With DFT-LDA, we obtain for Cd substituting for Se in beta-InSe (P63/mmc) (1 in 16) (remark: doubtful: it includes the strain energy of another functional's geometry) an energy of substitution of 2.50 eV.